Calculated properties

We ran r²SCAN on 6R-CaGe2 (R-3m) and found that its net moment per formula unit is 0.00 μB. We ran vdW-DF3-opt2 on In1 Te8 Tl1 Y4 (#166) and found that its net magnetic moment is 0.00 μB per formula unit. When BaCu4Se2S (Cmcm) is calculated with r²SCAN, the total spin moment is 0.00 μB per formula unit. When O7 Sc2 V2 (#227) is calculated with r²SCAN+U, the magnetic moment is 2.00 μB per formula unit. When B1 Hf4 Ni1 (#12) is calculated with r²SCAN, the magnetic moment is 0.00 μB per formula unit. When cubic K₂SiF₆ is calculated with r²SCAN, the total spin moment is 0.00 μB per formula unit. When Mn2Fe3Ga3 (Pmmm) is calculated with r²SCAN, the net magnetic moment is 13.49 μB per formula unit. When Cu3 Ge1 O4 (#7) is calculated with GGA-PBEsol (remark: another spin order may be lower), the magnetic moment is 0.96 μB/formula unit. When Al1 B4 Mn3 (#47) is calculated with MS1 (remark: other calculations of this phase find no net moment), the net moment per formula unit is 2.14 μB. We ran GGA-PBEsol on Hf20 S12 Sr1 (#10) and found that its total spin moment is 0.00 μB per formula unit. We ran N12 on Cu1 Ge2 Mn1 Pd1 (#119) (remark: another spin order may be lower) and found that its magnetic moment per formula unit is 3.28 μB. We ran GGA-PBEsol on Au1 Mn4 Tb1 (#216) (remark: not the ground state) and found that its magnetic moment is 12.91 μB per formula unit. We ran r²SCAN on N28 Si16 Sr3 Ti4 (#215) (remark: the magnetic order is undecided) and found that its net moment is 2.00 μB/formula unit. When scheelite-type LiGdF₄ is calculated with r²SCAN (remark: in its own antiferromagnetic order), the net moment per formula unit is 0.00 μB. When Ge1 Pt4 (#139) is calculated with GGA-PBEsol, the net magnetic moment is 0.00 μB per formula unit. When GdPdAl (Pnma) is calculated with r²SCAN, the total magnetic moment is 0.00 μB/formula unit. When Cr1 Li1 Te2 (#164) is calculated with HSE (remark: other calculations of this phase find no net moment), the net magnetic moment is 3.0 μB per formula unit. When CrSBr (Pmmn) is calculated with r²SCAN+rVV10 (remark: the magnetic order is undecided), the magnetic moment per formula unit is 3.0 μB. We ran r²SCAN on Co1 Fr1 K2 O2 (#139) and found that its magnetic moment is 0.00 μB per formula unit. We ran GGA-PBEsol on Co1 Ge2 Pd3 (#38) (remark: another spin order may be lower) and found that its total magnetic moment is 1.54 μB/formula unit. When Ag3 Na1 O6 Ti2 (#12) is calculated with HSE, the magnetic moment per formula unit is 0.00 μB. We ran r²SCAN on H1 O1 Rb1 (#38) and found that its net magnetic moment is 0.00 μB/formula unit. When FePtPdNi (Pmmm) is calculated with GGA-PBEsol, the total magnetic moment is 4.72 μB per formula unit. We ran GGA-PBE on Bi3 Hf3 Ir1 Rh2 (#156) and found that its total spin moment is 0.00 μB/formula unit.